[hybrid DFT (HSE06)] Hf7TiO16 [P1], F on O's site, site 1a at 0.35 0.71 0.39 (remark: further charges may be stable): E(+/0) - E_VBM = 3.51 eV, E_CBM - E(+/0) = 1.24 eV